Simulation summary

PoSe<sub>2</sub> in C2/m
functional: optPBE-vdW
volume: 30 Å³ per atom

LiSc(IO<sub>3</sub>)<sub>4</sub> in P-1
functional: r2SCAN+rVV10
average Bader volume of Li: 3.2 Å^3
average Bader volume of Sc: 8.3 Å^3
average Bader volume of I: 16.1 Å^3
average Bader volume of O: 15.6 Å^3